First-principles data

With DFT (r2SCAN), we obtain for FrAgCu₂Te₂ (C2/m, #12) a hole effective mass m_h* harmonically averaged over directions of 0.525 m_e and a frequency of the highest optical mode at Γ in the computed cell of 279.5 cm-1.
Calculations on the (210) surface of Mg₂NiRh₅B₂ (P4/mbm, #127) (outermost layer Mg, subsurface Mg and NiRh₃) with DFT (r2SCAN) yield a work function φ of 4.1 eV.
With GAM, we obtain for HgBe₄S₅ (I4̄m2, #119) (uniaxial [110] strain of -1%) a calculated minimum vertical band gap of 2.439 eV.
Calculations on CCl₃F₃Ge (C2/m, #12) with r2SCAN+D3(BJ)-ATM (remark: doubtful) yield an effective mass of electrons of 2.39 m_e.
Calculations on MgAuScSiS₄ (C2/m, #12) with r2SCAN+rVV10 yield a ΔE_f of -1.1 eV per atom.
Calculations on Y₅MgRh₆ (Immm, #71) with DFT (r2SCAN) yield a principal EFG component V_zz at the Mg site of 0.20 ×10²¹ V/m², a magnesium electric field gradient (EFG) asymmetry parameter of 0.13, a magnitude of the Mg quadrupole coupling constant of 0.975 MHz and a max. NQR freq. (Mg) of 0.291 MHz.
Calculations on cubic LaSn₃(100) on top of α-CdP₂(100) with r2SCAN+rVV10 yield a minimum interfacial distance of 2.68 Å and an interface dipole of -0.55 eV.
Calculations on Hg₃Se₂Te (C2, #5) with hybrid DFT (HSE06) yield a calculated band gap of 0.9 eV.